Within r²SCAN, Al3GaN4 (C2/m) is found to have a unit-cell volume of 136.3 Å³ and a number of formula units Z of 2. Within PBE, diiron trioxide (Fe2O3) (P3121) is found to have a volume of the conventional unit cell of 236.2 Å³, a number of atoms in the cell of 15 and a volume per atom of 15.75 Å³. Al6CuAgNi2 (P3m1) was studied in MACE-MPA-0 (machine-learned potential), where its unit cell volume (10 atoms) equals 150.1 Å³. RbPbIO6 (P6322) was studied in r²SCAN, where its unit cell volume equals 323.6 Å³, its number of atoms in the cell equals 18 and its volume per atom equals 17.98 Å³. Within WC, Ba2CoVO6 (Fm-3m) (remark: doubtful: the run may have ended in a false, metastable or unconverged electronic or spin state) is found to have a unit cell volume (Z = 4) of 483.7 Å³. Zn2AuSrGe (I4mm) was studied in r²SCAN, where its unit cell volume (10 atoms) equals 204.9 Å³ and its volume per atom equals 20.49 Å³. V2Nb3N5 (Cm) was studied in PBEsol, where its cell volume equals 195.9 Å³ and its number of atoms in the cell equals 20. Within AM05, AgInSb (P4/nmm) is found to have a cell volume of 148.1 Å³, a number of atoms in the cell of 6 and a volume per atom of 24.69 Å³. Ga6ZnSiN8 (P-42m) was studied in PET-OMat-S (machine-learned potential), where its unit-cell volume (16 atoms) equals 183.8 Å³. ruthenium monophosphide (RuP) (Immm) was studied in r²SCAN, where its cell volume V (8 atoms) equals 109.0 Å³. Ba3P14 (P-4m2) was studied in r2SCAN+rVV10, where its volume of the conventional unit cell equals 448.1 Å³, its number of atoms in the cell equals 17 and its volume per atom equals 26.36 Å³. Sc4AlSeS2 (P2/m) was studied in HSE06, where its unit cell volume (Z = 1) equals 154.4 Å³. Within BEEF-vdW, Al2CrHf3C2 (P3m1) is found to have a unit cell volume of 122.1 Å³ and a number of formula units Z of 1. Zr4CN3 (C2/m) was studied in PET-OMat-S (machine-learned potential), where its cell volume (16 atoms) equals 198.0 Å³. Al2GaInP4 (R3m) was studied in PBEsol, where its unit cell volume (hexagonal axes, 48 atoms) equals 1034 Å³. Within PET-OMat-S (machine-learned potential), LaInSe2 (Pmn21) is found to have a volume of the unit cell of 218.9 Å³ and a number of formula units Z of 2. TiNi2Zn (P4/mmm) was studied in BEEF-vdW, where its cell volume V (Z = 1) equals 52.35 Å³ and its volume per atom equals 13.09 Å³. Within r²SCAN, Ba3Ti3O8 (P-3m1) is found to have a volume of the conventional unit cell of 217.6 Å³, a number of formula units Z of 1 and a volume per atom of 15.54 Å³. Within mBEEF, inverse Heusler GaFeTi2 (F-43m) is found to have a unit cell volume (16 atoms) of 220.4 Å³. LuLaS3 (P3m1) was studied in PBE, where its conventional cell volume (5 atoms) equals 122.5 Å³. zirconium titanate (ZrTiO4) (Cmmm) was studied in PET-OMat-S (machine-learned potential), where its cell volume equals 142.5 Å³ and its number of atoms in the cell equals 12. Within r²SCAN, AgHfF5 (Immm) is found to have a volume of the conventional unit cell (14 atoms) of 247.7 Å³. LiICl2 (P63/mmc) was studied in PBEsol+D3(BJ), where its unit cell volume equals 200.1 Å³ and its number of formula units Z equals 2. Ga2Rb2SiGe (P-6m2) was studied in r²SCAN, where its cell volume V equals 177.0 Å³ and its number of formula units Z equals 1.